Calculated properties

Task: estimate the r2SCAN with HSE06 band edges result for a Cl atom occupying an O lattice site in Lu3AlO6 (space group Cmc21, #36) (site 4a at 0 0.46 0.71).
Answer: unpaired electron count at charge +1 0.00, unpaired electron count at charge 0 1 and unpaired electron count at charge -1 0.00

Task: estimate the r2SCAN with HSE06 band edges result for a S interstitial in AgInS2 (space group Pna21, #33).
Answer: unpaired electron count at charge +1 1 and unpaired electron count at charge 0 0.00

Task: estimate the r2SCAN+rVV10 with HSE06 band edges result for a S atom occupying an O lattice site in SrSeO3 (space group P21/c, #14) (site 4e at 0.35 -0.06 0.77) (remark: further charges may be stable).
Answer: unpaired electron count at charge +4 0.00, unpaired electron count at charge +1 1 and unpaired electron count at charge 0 0.00

Q: What does r2SCAN with HSE06 band edges give for a Zn atom occupying a Cu lattice site in CuMg2InS4 (space group I-42m, #121) (remark: further charges may be stable)?
A: The unpaired electron count at charge +1 is 0.00 and the unpaired electron count at charge 0 is 1.